DFT results

1. In₃MnLa₃Ge₂ (space group P6̄2m): r2SCAN + spin-orbit coupling MAE/V 0.34 MJ/m³, magnetocrystalline energy 0.49 meV per magnetic atom
2. Ba2Y(CO3)2F3 (space group Pbcn), interstitial H: r2SCAN with HSE06 band edges transition level (-1/+1) above Ev 3.75 eV, transition level (-1/+1) below Ec 3.61 eV
3. F-43m SiGe(110) on P63/mmc LiO(11-20): r2SCAN+rVV10 with HSE06 band edges hole barrier from SiGe into LiO 3.42 eV, electron barrier from LiO into SiGe 0.0632 eV
4. Hf₃Sr₂S₈ (space group C2/m): r2SCAN+rVV10 maximum phonon frequency 368 cm-1, phonon band center 193 cm-1, Debye temperature from the mean phonon frequency 371 K, max. phononic bandgap width 0 cm-1, zero-point energy (ZPE) 36.0 meV atom⁻¹, specific heat at constant volume at 298 K 0.307 J/g·K
5. Mn3FeB3C (space group Pm): AM05 average DOS within approximately ±0.2 eV of the Fermi level 0.535 states/eV per atom, electron spin polarization in an energy window around EF -38.48 %, maximum site-projected spin moment 1.680 μB
6. TlSiS3 (space group P-31m), +0.5% biaxial strain in the (0001) plane: r2SCAN+D3(BJ) energy difference ΔE with respect to the unstrained lattice 0.468 meV atom⁻¹, average in-plane normal stress (+ tensile, − compressive) 0.656 GPa
7. Al2BiSb (space group I-42d), interstitial Sb, in the growth that favours it most: r2SCAN+rVV10 with HSE06 band edges (remark: further charges may be stable) defect formation energy at mid-gap 3.32 eV
8. Fe₁₀Ca₂O₁₇ (space group P321), (112̄0) surface: r2SCAN+U surface energy σ 1.18 J m-2
9. brannerite-type V₂CdO₆: r²SCAN EFG Vzz (Cd) 5.96 ×10²¹ V/m², electric field gradient asymmetry η at the cadmium nucleus 0.84, EFG Vzz (V) 4.82 ×10²¹ V/m², electric field gradient asymmetry η at the vanadium nucleus 0.42, V NQCC (absolute value) 6.06 MHz, highest nuclear quadrupole resonance frequency of vanadium 1.27 MHz
10. NaAgCdS2 (space group P3m1): r²SCAN atomic volume 21.8 Å³ per atom
11. Tl3Ca2NpSe6 (space group C2/m): r2SCAN+rVV10 formation enthalpy -1.33 eV/atom
12. Sn₂Co₆B (space group Fm3̄m): r²SCAN bulk modulus B 166 GPa
13. Rb3ClI2 (space group Immm): r²SCAN atomic volume 45.7 Å³ per atom
14. PtGe2Te2S2 (space group C2/m), at 300 K: r2SCAN+rVV10 κL along a in a single 100 nm grain 6.3 W/m-K, phonon thermal conductivity in the b direction inside one 100 nm grain 9.8 W/m-K, lattice thermal conductivity along the c axis within a single 100 nm grain 2.0 W/m-K
15. Bi₂Ca₂Sr₂S (space group I4/mmm), (100) surface, 12.9 Å film: HSE E_vac − E_CBM 2.98 eV
16. Al₉Mn₂La (space group P6/mmm): r²SCAN formation enthalpy -0.23 eV/atom
17. double perovskite TiCoLa₂O₆: r2SCAN+U modulus of rigidity 74 GPa, modulus of elasticity 194 GPa
18. perovskite VCdO₃: r2SCAN+U electron effective mass mn* (density of states) 1.6 m_e, Nc at 300 K 5.1e+19 cm⁻³, E(next same-spin CB) − E(lowest CB) 0.70 eV, effective hole mass 3.5 m_e, hole density-of-states effective mass 5.1 m_e, valence-band effective DOS at 300 K 2.9e+20 cm⁻³
19. AgNa₃S₂ (space group Ibam), electrons: r2SCAN + spin-orbit coupling thermopower at 300 K for a doping level of 1e+18 cm⁻³ -381 uV/K, thermopower at 300 K for a doping level of 1e+19 cm⁻³ -193 uV/K, thermopower at 300 K for a doping level of 1e+20 cm⁻³ -59 uV/K
20. C₁₆H₁₄O₂ (space group P2₁2₁2): r2SCAN+rVV10 average net Bader charge per C atom 0.09 e, average net Bader charge per H atom 0.07 e, average net Bader charge per O atom -1.20 e
21. spinel Cr₂CuS₄: r²SCAN (remark: metallic, and in good metals electrons carry most of the heat) Pugh's ratio B/G 2.31, vl 6.10 km/s, shear wave velocity 3.20 km/s, Debye-averaged speed of sound 3.58 km/s, Debye temperature 414 K, κph,min 1.1 W/m-K
22. MoLaO₄ (space group I4₁/amd), on the lattice of GdMoO4: PBEsol+DMFT long-time d-shell moment in the paramagnet (maximum over sites) 0.826 μB, largest instantaneous d-shell magnetic moment 1.632 μB
23. GaIn₃P₂Sb₂ (space group Pmm2): r²SCAN density ρ 5.209 g/cm3, mean NN distance 2.617 Å, lattice parameter along the a axis 4.315 Å, lattice constant b 4.338 Å, unit cell dimension c 12.26 Å, mean Ga-site bond distance (CN = 4) 2.565 Å
24. Rb₃SbO₃ (space group P2₁3): HSE computed energy band gap 4.34 eV